Calculated properties

crystal  symmetry  system  theory  result
HfCu2Si2  No. 139  -  r²SCAN  bulk modulus K 160 GPa
YAu2In4  No. 11  -  r²SCAN  density of states at the Fermi energy including spin-orbit interaction 0.28 per eV per atom
BaScTe2  No. 166  -  r2SCAN+rVV10  bulk modulus K 48 GPa
chalcopyrite ZnGeSb2  I-42d  at 600 K  r2SCAN+rVV10  100 × F_cubic/F_harmonic at classical thermal displacements 25; percentage of the inverse lifetime of heat-carrying phonons due to four-phonon collisions 24; Wigner coherence term as a percentage of total κ_L 2
La6(OH)2As5  No. 166  -  r2SCAN+D4  formation energy from the elements -1.83 eV per atom
TiPtSe4  No. 12  freestanding sheet, 2-layer slab  HSE06+D3  computed bandgap energy 1.06 eV
Pd2Sc2O7  Fd-3m  -  r²SCAN  average phonon frequency of the Pd atoms 279 cm⁻¹; average phonon frequency of the Sc atoms 223 cm⁻¹; average phonon frequency of the O atoms 482 cm⁻¹
Nb2TeSe3  P3m1  -  r2SCAN+rVV10  density of states at the Fermi energy including spin-orbit interaction 0.39 per eV per atom